Calculated properties

Al4CSO3 (space group Cmc21) by DFT (PBEsol) (remark: doubtful) => hole conductivity effective mass (directional harmonic mean) 2.618 mₑ
PdAu4Sn (space group C2/m) by r2SCAN meta-GGA => modulus of elasticity in shear 19.1 GPa, Young's modulus E 54.7 GPa, transverse contraction ratio 0.43, density 15.7 g/cc, inverse volume compressibility 133 GPa, universal anisotropy factor A_U 1.2
SrV4O9 (space group P4/n, #85) by r2SCAN+U => absolute value of eQV_zz/h at the vanadium nucleus 8.67 MHz, highest-frequency V NQR line 1.78 MHz
Y3CrSe6 (space group Pnnm, #58) by r2SCAN shifted to the HSE06 gap => RI at 589 nm (along a) 3.36, n (E ∥ b, λ = 589 nm) 3.49, n (E ∥ c, λ = 589 nm) 3.53
Pd3Te2 (space group Cmcm), (110) surface by r2SCAN meta-GGA => adsorption energy E_ads of H at the r2SCAN level -0.18 eV, ΔE_ads(CO) at the r²SCAN level -0.94 eV, ΔE(H*) − ΔE(CO*) computed with r2SCAN 0.76 eV
Ba2Cu(AsO4)2 (space group C2/m, #12) by r2SCAN meta-GGA => average Ba vibrational frequency ω_av 99 cm^-1, average Cu vibrational frequency ω_av 213 cm^-1, average As vibrational frequency ω_av 325 cm^-1, average O vibrational frequency ω_av 436 cm^-1
Sr3CdBr6Cl2 (space group C2/m, #12) by r2SCAN+rVV10 => energy above the ground-state hull 89 meV atom⁻¹, E_coh per atom 3.69 eV per atom, density 3.81 g/cc
orthorhombic lithium titanyl phosphate by r2SCAN meta-GGA => calculated minimum vertical gap between the valence and conduction bands 3.70 eV